First-principles data

[r2SCAN meta-GGA] trigonal Pa2CmO6 in P-3m1: Pa 6d orbital occupancy per atom = 1.4, centre of gravity of the occupied Pa 6d states with respect to the Fermi energy = -6.74 eV, Pa 5f orbital occupancy per atom = 1.6, centre of gravity of the occupied Pa 5f states with respect to the Fermi energy = -3.87 eV, Cm 6d electron count per atom (filled states) = 1.1, mean energy of the occupied curium 6d states measured from E_F = -5.89 eV